{"compound": "SnMoSe4", "space_group": "Cm", "system": "at 8 GPa", "method": "LDA", "R(589 nm) [%]": 49.92, "refractive index at 589 nm": 2.964, "589 nm extinction coefficient": 2.822, "refractive index at 193 nm": 1.350, "193 nm extinction coefficient": 2.449}
{"compound": "YPd2Cu3", "space_group": "P6/mmm", "method": "r²SCAN", "modulus of rigidity (G) [GPa]": 53.0, "Young's modulus E [GPa]": 141, "ν": 0.33, "ρ_calc [g/cm3]": 8.65, "hydrostatic bulk modulus [GPa]": 135, "A^U": 0.17}
{"compound": "Li4SBr2", "space_group": "P4122", "method": "r2SCAN shifted to the HSE06 gap", "long-wavelength index of refraction": 1.74, "high-frequency dielectric constant": 3.03, "refractive index at 589 nm": 1.78, "long-wavelength birefringence": 0.001, "589 nm birefringence": 0.000, "Abbe no.": 31}
{"compound": "ZrSe", "space_group": "P63/mmc", "method": "r²SCAN", "formation energy [eV/atom]": -1.4}